DFT results

compound  symmetry  method  result
CaPdAu2  R-3m  r²SCAN  unscreened plasma energy of free electrons 4.51 eV; least unscreened plasma energy over polarisations 3.94 eV; lowest plasmon 8.96 eV; plasmonic quality −ε1/ε2 at 633 nm 0.45; sunlight absorbed by an opaque piece 36 %; daylight through a 10 nm film 31 %
Ir5Mg2SiB2  P4/mbm, no. 127  r²SCAN  unscreened plasma energy of free electrons 3.99 eV; least unscreened plasma energy over polarisations 3.33 eV; sunlight absorbed by an opaque piece 51 %; daylight through a 10 nm film 29 %; width of hyperbolic range 0.00 eV; mean interband ε2 from 800 to 2500 nm 22
Y2CSb  R-3m, no. 166  r²SCAN  unscreened plasma energy of free electrons 4.48 eV; least unscreened plasma energy over polarisations 0.93 eV; lowest plasmon 15.63 eV; sunlight absorbed by an opaque piece 47 %; width of hyperbolic range 0.70 eV
InPdNiSc  F-43m, no. 216  r²SCAN  unscreened plasma energy of free electrons 5.57 eV; lowest plasmon 5.15 eV; plasmonic quality −ε1/ε2 at 633 nm 0.29; sunlight absorbed by an opaque piece 41 %; daylight through a 10 nm film 38 %; mean interband ε2 from 800 to 2500 nm 24
AgRhCa2  Fm-3m, no. 225  r²SCAN  unscreened plasma energy of free electrons 3.50 eV; lowest plasmon 4.71 eV; width of clear window above plasmon 0.00 eV; plasmonic quality −ε1/ε2 at 633 nm 0.62; sunlight absorbed by an opaque piece 31 %; daylight through a 10 nm film 34 %
CuPd3SrB  P6/mmm, no. 191  r²SCAN  unscreened plasma energy of free electrons 4.07 eV; least unscreened plasma energy over polarisations 2.58 eV; lowest plasmon 8.05 eV; plasmonic quality −ε1/ε2 at 633 nm 0.11; sunlight absorbed by an opaque piece 42 %; daylight through a 10 nm film 24 %
Ba6PSe2Br3  C2/m, no. 12  r2SCAN+rVV10  unscreened plasma energy of free electrons 3.22 eV; least unscreened plasma energy over polarisations 3.15 eV; lowest plasmon 1.50 eV; width of clear window above plasmon 0.83 eV; sunlight absorbed by an opaque piece 66 %; daylight through a 10 nm film 90 %
Al4AgPdSr2  Amm2, no. 38  r²SCAN  unscreened plasma energy of free electrons 4.40 eV; least unscreened plasma energy over polarisations 3.72 eV; lowest plasmon 12.24 eV; plasmonic quality −ε1/ε2 at 633 nm 0.24; sunlight absorbed by an opaque piece 41 %; daylight through a 10 nm film 38 %
SnInRu  P4/nmm, no. 129  r²SCAN  unscreened plasma energy of free electrons 3.99 eV; lowest plasmon 0.83 eV; interband onset 0.77 eV; width of clear window above plasmon 0.00 eV; sunlight absorbed by an opaque piece 55 %; daylight through a 10 nm film 31 %
BiPtBa  Imma, no. 74  r2SCAN+rVV10  unscreened plasma energy of free electrons 4.05 eV; least unscreened plasma energy over polarisations 1.20 eV; lowest plasmon 10.19 eV; sunlight absorbed by an opaque piece 52 %; width of hyperbolic range 0.22 eV
Mg3RhAl3Ge2  P-62m  r²SCAN  unscreened plasma energy of free electrons 5.34 eV; least unscreened plasma energy over polarisations 5.09 eV; lowest plasmon 16.27 eV; sunlight absorbed by an opaque piece 44 %; daylight through a 10 nm film 21 %; width of hyperbolic range 0.00 eV
AlGa3Pd4Sr2  P-4m2, no. 115  r²SCAN  unscreened plasma energy of free electrons 4.94 eV; least unscreened plasma energy over polarisations 3.79 eV; lowest plasmon 11.70 eV; plasmonic quality −ε1/ε2 at 633 nm 1.2; sunlight absorbed by an opaque piece 28 %; daylight through a 10 nm film 40 %
Sn5Ga  Cmmm, no. 65  r²SCAN  unscreened plasma energy of free electrons 10.07 eV; least unscreened plasma energy over polarisations 9.63 eV; lowest plasmon 13.42 eV; plasmonic quality −ε1/ε2 at 633 nm 1.3; sunlight absorbed by an opaque piece 12 %; daylight through a 10 nm film 9 %
ZnCu2La8  C2/m, no. 12  r²SCAN  unscreened plasma energy of free electrons 2.79 eV; least unscreened plasma energy over polarisations 2.62 eV; lowest plasmon 10.71 eV; plasmonic quality −ε1/ε2 at 633 nm 0.54; sunlight absorbed by an opaque piece 32 %; daylight through a 10 nm film 21 %
Al3CuPd2Zr3  P-62m, no. 189  r²SCAN  unscreened plasma energy of free electrons 2.69 eV; least unscreened plasma energy over polarisations 1.85 eV; lowest plasmon 15.69 eV; plasmonic quality −ε1/ε2 at 633 nm 0.02; sunlight absorbed by an opaque piece 41 %; daylight through a 10 nm film 18 %
ZnIr3Sc4  I4/mmm, no. 139  r²SCAN  unscreened plasma energy of free electrons 3.75 eV; least unscreened plasma energy over polarisations 3.64 eV; lowest plasmon 13.51 eV; plasmonic quality −ε1/ε2 at 633 nm 0.53; sunlight absorbed by an opaque piece 42 %; daylight through a 10 nm film 43 %
Pd6CuSb2  C2/m  r²SCAN  unscreened plasma energy of free electrons 5.42 eV; least unscreened plasma energy over polarisations 4.66 eV; plasmonic quality −ε1/ε2 at 633 nm 0.42; sunlight absorbed by an opaque piece 36 %; daylight through a 10 nm film 34 %; width of hyperbolic range 0.00 eV
Pt2ThB2C  I4/mmm, no. 139  r²SCAN  unscreened plasma energy of free electrons 4.85 eV; least unscreened plasma energy over polarisations 4.52 eV; lowest plasmon 13.12 eV; sunlight absorbed by an opaque piece 49 %; daylight through a 10 nm film 38 %; width of hyperbolic range 0.00 eV
Cu2MgNd2  P4/mbm, no. 127  r²SCAN  unscreened plasma energy of free electrons 3.34 eV; lowest plasmon 11.90 eV; plasmonic quality −ε1/ε2 at 633 nm 0.42; sunlight absorbed by an opaque piece 37 %; daylight through a 10 nm film 36 %; width of hyperbolic range 0.00 eV
Ru3W  Pmmn, no. 59  r²SCAN  unscreened plasma energy of free electrons 5.44 eV; least unscreened plasma energy over polarisations 4.55 eV; lowest plasmon 11.04 eV; sunlight absorbed by an opaque piece 33 %; daylight through a 10 nm film 11 %; width of hyperbolic range 0.00 eV
Bi4As3  R-3m, no. 166  r2SCAN+rVV10  unscreened plasma energy of free electrons 7.21 eV; least unscreened plasma energy over polarisations 6.81 eV; lowest plasmon 15.42 eV; plasmonic quality −ε1/ε2 at 633 nm 1.7; sunlight absorbed by an opaque piece 14 %; daylight through a 10 nm film 14 %
SrMgPt  P-62m  r²SCAN  unscreened plasma energy of free electrons 3.72 eV; lowest plasmon 7.84 eV; plasmonic quality −ε1/ε2 at 633 nm 0.66; sunlight absorbed by an opaque piece 40 %; daylight through a 10 nm film 38 %; width of hyperbolic range 0.00 eV
YScMg6  P4/mmm  r²SCAN  unscreened plasma energy of free electrons 4.47 eV; least unscreened plasma energy over polarisations 4.36 eV; lowest plasmon 11.29 eV; plasmonic quality −ε1/ε2 at 633 nm 0.32; sunlight absorbed by an opaque piece 38 %; daylight through a 10 nm film 27 %
ZrCrAl5  P4/mmm  r²SCAN  unscreened plasma energy of free electrons 5.02 eV; least unscreened plasma energy over polarisations 4.77 eV; lowest plasmon 16.51 eV; sunlight absorbed by an opaque piece 45 %; daylight through a 10 nm film 27 %; width of hyperbolic range 0.00 eV